Computed values

r²SCAN predicts that Rb2Zr6O13 in C2/m has a r2SCAN band gap without spin-orbit coupling of 4.97 eV.
r²SCAN predicts that ZrNF in P2_1/c (at a temperature of 300 K) has a phonon frequency below which 50% of the heat is carried for a grain size of 100 nm of 125 cm^-1 and a phonon frequency below which 90% of the heat is carried for a grain size of 100 nm of 531 cm^-1.